Simulation summary

According to r2SCAN meta-GGA, ordered Zr₁.₅Ti₀.₅Cu (P4/mmm) has a 400–700 nm absorption cross section per volume of a sphere in water in the small-particle limit of 17 μm²/μm³ and a 700–1350 nm absorption cross section per volume of a sphere in water in the small-particle limit of 4.4 μm²/μm³.
According to r2SCAN+rVV10, TbPuPBr₂ (P3m1) has a 400–700 nm absorption cross section per volume of a sphere in water in the small-particle limit of 11 μm²/μm³ and a 700–1350 nm absorption cross section per volume of a sphere in water in the small-particle limit of 12 μm²/μm³.
According to r2SCAN+rVV10, InGa₂Se₄ (P4̄2m) has a 400–700 nm absorption cross section per volume of a sphere in water in the small-particle limit of 2.8 μm²/μm³ and a 700–1350 nm absorption cross section per volume of a sphere in water in the small-particle limit of 21 μm²/μm³.
According to r2SCAN meta-GGA, DyPt₂Si₂ (I4/mmm) has a 400–700 nm absorption cross section per volume of a sphere in water in the small-particle limit of 22 μm²/μm³ and a 700–1350 nm absorption cross section per volume of a sphere in water in the small-particle limit of 5.8 μm²/μm³.
At the r2SCAN meta-GGA level, Sc₄SnN₃ (P6₃/mmc) shows a 400–700 nm absorption cross section per volume of a sphere in water in the small-particle limit of 23 μm²/μm³ and a 700–1350 nm absorption cross section per volume of a sphere in water in the small-particle limit of 7.5 μm²/μm³.
At the r2SCAN meta-GGA level, Ba₂PdCuSn₄ (Amm2) shows a 400–700 nm absorption cross section per volume of a sphere in water in the small-particle limit of 20 μm²/μm³ and a 700–1350 nm absorption cross section per volume of a sphere in water in the small-particle limit of 8.3 μm²/μm³.
According to r2SCAN meta-GGA, MgIrB (P6₂22) has a 400–700 nm absorption cross section per volume of a sphere in water in the small-particle limit of 11 μm²/μm³ and a 700–1350 nm absorption cross section per volume of a sphere in water in the small-particle limit of 5.0 μm²/μm³.